Calculated properties

Within r2SCAN with HSE06 band edges, the Ag self-interstitial (Ag_{i}) in silver hexafluoroantimonate(V) (#206) (under the most favorable growth conditions for the defect) is found to have a ΔHf (EF = E_VBM + Eg/2) of 0.32 eV.
Antisite Ag on the Zn sublattice (Ag_{Zn}) in AgZnAsO4 (#82) (in equilibrium with the competing phases the host would decompose into) was studied in r2SCAN with HSE06 band edges (remark: further charges may be stable), where its ΔHf (EF = E_VBM + Eg/2) equals 1.22 eV.
The Si self-interstitial (Si_{i}) in high-temperature clinoenstatite (magnesium metasilicate) (#15) (under the most favorable growth conditions for the defect) was studied in r2SCAN with HSE06 band edges (remark: further charges may be stable), where its ΔHf (EF = E_VBM + Eg/2) equals 4.16 eV.
Within r2SCAN with HSE06 band edges, the O self-interstitial (O_{i}) in brownmillerite-type Sr2In2O5 (under the most favorable growth conditions for the defect) (remark: further charges may be stable) is found to have a ΔHf (EF = E_VBM + Eg/2) of 1.12 eV.
Within r2SCAN with HSE06 band edges, F replacing S (F_{S}) in Sm2Ti2O5S2 (#139) (under the most favorable growth conditions for the defect) is found to have a ΔHf (EF = E_VBM + Eg/2) of -0.57 eV.
Al replacing Si (Al_{Si}) in Cu2CdSiTe2S2 (#42) (under the most favorable growth conditions for the defect) was studied in r2SCAN with HSE06 band edges, where its ΔHf (EF = E_VBM + Eg/2) equals 0.42 eV.
Within r2SCAN+rVV10 with HSE06 band edges, a H interstitial (H_{i}) in AgP15 (#2) (under the most favorable growth conditions for the defect) is found to have a ΔHf (EF = E_VBM + Eg/2) of 0.85 eV.
Co on Mg's site in Cu2MgSiSe3S (Cm) (in the growth that favours it most) was studied in r2SCAN with HSE06 band edges, where its ΔHf (EF = E_VBM + Eg/2) equals 0.38 eV.
Interstitial H in AgAl3As2Te2 (P-4m2) (in the growth that favours it most) was studied in r2SCAN+rVV10 with HSE06 band edges, where its ΔHf (EF = E_VBM + Eg/2) equals 1.20 eV.
Within r2SCAN+rVV10 with HSE06 band edges, a H interstitial (H_{i}) in ordered CdTe0.25Se0.75 (#25) (under the most favorable growth conditions for the defect) (remark: further charges may be stable) is found to have a ΔHf (EF = E_VBM + Eg/2) of 1.58 eV.
Within r2SCAN+rVV10 with HSE06 band edges, F replacing Te (F_{Te}) in CsHoZnTe3 (#63) (at (0, 0.38, 0.56), Wyckoff 8f, defect E_form minimized over allowed chemical potentials) (remark: further charges may be stable) is found to have a ΔHf (EF = E_VBM + Eg/2) of 1.55 eV.
Within r2SCAN+rVV10 with HSE06 band edges, Cd vacancy in MgCdTe2 (Cm) (site 2a at 0.75 0 0.25, in the growth that favours it most) is found to have a ΔHf (EF = E_VBM + Eg/2) of 1.37 eV.
Within r2SCAN with HSE06 band edges, a Li interstitial (Li_{i}) in zirconium fluoride (#14) (under the most favorable growth conditions for the defect) (remark: further charges may be stable) is found to have a ΔHf (EF = E_VBM + Eg/2) of -2.67 eV.
Within r2SCAN with HSE06 band edges, N on O's site in Sn3O4 (P42/mbc) (site 8h at 0.1 0.62 0, in the growth that favours it most) (remark: further charges may be stable) is found to have a ΔHf (EF = E_VBM + Eg/2) of 1.41 eV.
Within r2SCAN+rVV10 with HSE06 band edges, a Te monovacancy (V_{Te}) in ordered CdTe0.75Se0.25 (#160) (under growth conditions most conducive to the defect, on the 3a site at (0, 0, 0.94)) is found to have a ΔHf (EF = E_VBM + Eg/2) of 1.48 eV.
N replacing S (N_{S}) in Ac3Si2S8I (#15) (at (0.15, 0.1, 0.85), Wyckoff 8f, defect E_form minimized over allowed chemical potentials) was studied in r2SCAN+rVV10 with HSE06 band edges (remark: further charges may be stable), where its ΔHf (EF = E_VBM + Eg/2) equals 1.75 eV.
Within r2SCAN with HSE06 band edges, Li vacancy in Li5TaO5 (C2/m) (site 2a at 0 0 0, in the growth that favours it most) is found to have a ΔHf (EF = E_VBM + Eg/2) of 0.41 eV.
N replacing O (N_{O}) in huntite-type neodymium gallium borate (9e site at (0.59, 0, 0.5), most favorable growth conditions for the defect) was studied in r2SCAN with HSE06 band edges (remark: further charges may be stable), where its ΔHf (EF = E_VBM + Eg/2) equals 1.66 eV.
A Be monovacancy (V_{Be}) in Cd3BeS4 (#215) (under the most favorable growth conditions for the defect) was studied in r2SCAN with HSE06 band edges (remark: further charges may be stable), where its ΔHf (EF = E_VBM + Eg/2) equals 1.73 eV.
An O monovacancy (V_{O}) in kyanite-type Al2GeO5 (#2) (2i site at (0.25, 0.51, 0.73), under the growth conditions most favorable for the defect) was studied in r2SCAN with HSE06 band edges (remark: further charges may be stable), where its ΔHf (EF = E_VBM + Eg/2) equals 2.01 eV.
Within r2SCAN with HSE06 band edges, antisite Cd on the Zn sublattice (Cd_{Zn}) in CdZn4Se4S (#44) (4d site at (0, 0.2, 0.02), at the chemical potential limit giving the lowest defect formation energy) is found to have a ΔHf (EF = E_VBM + Eg/2) of 0.11 eV.
A H interstitial (H_{i}) in beta-NaFeO2-type magnesium tin nitride (under the most favorable growth conditions for the defect) was studied in r2SCAN with HSE06 band edges, where its ΔHf (EF = E_VBM + Eg/2) equals 0.51 eV.
Within r2SCAN with HSE06 band edges, Li replacing Sr (Li_{Sr}) in α-strontium metasilicate (#15) (at (0.09, 0.24, 0.5), Wyckoff 8f, defect E_form minimized over allowed chemical potentials) (remark: further charges may be stable) is found to have a ΔHf (EF = E_VBM + Eg/2) of 0.91 eV.
Cl replacing O (Cl_{O}) in Mg2Ge3O8 (#12) (4i site at (0.39, 0, 0.6), under the growth conditions most favorable for the defect) was studied in r2SCAN with HSE06 band edges (remark: further charges may be stable), where its ΔHf (EF = E_VBM + Eg/2) equals 1.31 eV.
Within r2SCAN+rVV10 with HSE06 band edges, Ti replacing Al (Ti_{Al}) in DyAl3Cl12 (#151) (6c site at fractional coordinates (0.03, 0.44, 0.27), growth optimized for forming this defect) is found to have a ΔHf (EF = E_VBM + Eg/2) of 0.67 eV.
Within r2SCAN with HSE06 band edges, the F self-interstitial (F_{i}) in NaAgZnF4 (#74) (under the most favorable growth conditions for the defect) (remark: Its formation energy is below zero at every Fermi level, so either the crystal takes up this defect in bulk, or a competing phase that would limit it isn't listed) is found to have a ΔHf (EF = E_VBM + Eg/2) of -0.40 eV.
Interstitial Sc in SrSc2F8 (C2/m) (in the growth that favours it most) was studied in r2SCAN with HSE06 band edges, where its ΔHf (EF = E_VBM + Eg/2) equals -3.65 eV.
Antisite Sr on the Cu sublattice (Sr_{Cu}) in SrCuSb (#194) (under the most favorable growth conditions for the defect) was studied in r2SCAN+rVV10 with HSE06 band edges, where its ΔHf (EF = E_VBM + Eg/2) equals 3.11 eV.
Pb on Bi's site in BaBiBS4 (C2/m) (in the growth that favours it most) was studied in r2SCAN with HSE06 band edges, where its ΔHf (EF = E_VBM + Eg/2) equals -0.09 eV.
Interstitial H in KCdSb (P4/nmm) (in the growth that favours it most) was studied in r2SCAN+rVV10 with HSE06 band edges, where its ΔHf (EF = E_VBM + Eg/2) equals 1.59 eV.
Interstitial H in Ir3Si5 (P21/c) (in the growth that favours it most) was studied in r2SCAN with HSE06 band edges, where its ΔHf (EF = E_VBM + Eg/2) equals 1.55 eV.
The Te self-interstitial (Te_{i}) in BaAl2Te4 (#125) (under the most favorable growth conditions for the defect) was studied in r2SCAN+rVV10 with HSE06 band edges, where its ΔHf (EF = E_VBM + Eg/2) equals 1.26 eV.